Calculated properties

When rhombohedral WTi$_{5}$ [R32, #155] is calculated with DFT (LDA), the unit cell volume (hexagonal axes) is 286.1 Å³ and the number of formula units Z is 3.
We ran DFT-r2SCAN on orthorhombic Mg$_{2}$Ag$_{5}$In$_{5}$ [Pmmm, #47] and found that its unit cell volume is 272.0 Å³ and its number of formula units Z is 1.
When MgZn3Ge4O12 [C2] is calculated with DFT-PBE, the conventional cell volume (40 atoms) is 489.6 Å³.
When cubic Ni$_{3}$Si [Pm$\bar{3}$m, #221] is calculated with OFR2, the volume of the unit cell (4 atoms) is 41.44 Å³.